HSE06 predicts that orthorhombic calcium tin selenide (CaSn3Se4) [#65] has a calculated band gap including spin-orbit coupling of 0.08 eV.
r2SCAN predicts that Hf2NiPd3 [P4mm] has a calculated band gap including spin-orbit coupling of 0.00 eV.
HSE06 gives a random mixed crystal of ZrxSn1−xO2 (x = 0.625) [#60] a calculated band gap including spin-orbit coupling of 5.05 eV.
r2SCAN gives orthorhombic lanthanum rhodium platinum germanide (La2RhPtGe4) [#38] a calculated band gap including spin-orbit coupling of 0.00 eV.
HSE06 predicts that hexagonal Ca12Sb3B4O12As [#194] has a calculated band gap including spin-orbit coupling of 2.79 eV.
r2SCAN gives monoclinic Hf2CoCu intermetallic [#11] a calculated band gap including spin-orbit coupling of 0.00 eV.
r2SCAN gives tetragonal SrIn2Sn intermetallic [#123] a calculated band gap including spin-orbit coupling of 0.00 eV.
HSE06 gives a random mixed crystal of AlSb1−xAsx (x = 0.364) [#216] a calculated band gap including spin-orbit coupling of 1.59 eV and a calculated bowing constant of the band gap of 0.65 eV.
r2SCAN predicts that tetragonal Pt7Ge2Sb [#139] has a calculated band gap including spin-orbit coupling of 0.00 eV.
HSE06 predicts that a random mixed crystal of AlNbxTa1−xO4 (x = 0.75) [#12] has a calculated band gap including spin-orbit coupling of 5.19 eV, a calculated smallest valence-to-conduction band separation at the same k-point of 5.46 eV and a calculated bowing constant of the band gap of 0.52 eV.
HSE06 predicts that a random alloy of SrW0.65Mo0.35O4 [I41/a] has a calculated band gap including spin-orbit coupling of 5.42 eV and a calculated bowing constant of the band gap of 1.52 eV.
HSE06 gives a random mixed crystal of Cu2Cd0.333Zn0.667GeSe4 [#121] a calculated band gap including spin-orbit coupling of 0.78 eV and a calculated bowing constant of the band gap of -0.04 eV.